First-principles data

formula	space group	case	functional	remark	result
Fr2KTaPo4	I-42m	-	r2SCAN+rVV10	-	mean Bader basin volume (Fr) 45.4 Å³; mean Bader basin volume (K) 25.4 Å³; mean Bader basin volume (Ta) 21.1 Å³; mean Bader basin volume (Po) 60.5 Å³
Ca3P4	#43	-	r2SCAN meta-GGA	-	energy above hull 25 meV/atom; cohesive energy 3.96 eV/atom; density 2.59 g/cm³
AlSi3C3N	#31	carriers: holes	HSE06 hybrid DFT	or more	hole mass in HSE06, in the heaviest direction 50 mₑ
Zr3SiN	#63	-	r2SCAN meta-GGA	-	resistivity times mean free path along worst axis 36.7 ×10⁻¹⁶ Ω m²
Sc10Ga3Bi3	P-62m	-	r2SCAN meta-GGA	-	net spin moment (with spin-orbit coupling) 1.15 μB per formula unit
InGaZnO4	P2/m	N on O's site next to a vacancy of Ga, an ordered alloy	HSE06 hybrid DFT	the host may rearrange around N_O–v_Ga(+4); N_O–v_Ga(+4) may not be converged; shallow levels aren't counted	highest stable charge 4 e
Ag(111) on YF3(001) (β-YF3 structure)	-	-	r2SCAN+rVV10	this method failed a lab check: a work of adhesion's change between two substrates	work of separation 0.52 J/m²; work of adhesion (at most twice the metal's surface energy) 0.52 J/m²; contact angle 125 degrees
Na2Tl3GaBr6	#12	-	r2SCAN+rVV10	-	energy above hull 65 meV/atom; cohesive energy 2.90 eV/atom; density 5.35 g/cm³; formation energy with spin-orbit coupling -1.085 eV/atom